Computed values

Within DFT-r2SCAN, CsTa(PO4)2 in C2/m, #12 is found to have a magnetic moment of 0.0 μB/atom.

V2Pd2N in R-3m, #166 was studied in DFT-r2SCAN (remark: the magnetic order is undecided), where its magnetic moment equals 0.0 μB/atom.

WMn2Pt in P4/mmm, #123 was studied in WC, where its magnetic moment equals 0.5 μB/atom.

Within r2SCAN+U, Cu2Mn3Sn(PO4)6 in P1, #1 is found to have a magnetic moment of 0.1 μB/atom.